Simulation summary

## In2Au7MnSb2 [I4/mmm]
DFT (r2SCAN) results
magnitude of e²qQ/h at the In site: 362 MHz
highest In NQR frequency: 60.3 MHz
zz component of the Sb electric-field-gradient tensor in its principal axis system: -3.50 ×10²¹ V/m²
asymmetry parameter of the electric field gradient at Sb: 0.12
magnitude of e²qQ/h at the Sb site: 45.9 MHz
highest Sb NQR frequency: 13.7 MHz

## Ti deposited on Ge (100)
DFT (r2SCAN) results
interface energy per unit area: -1.01 J/m2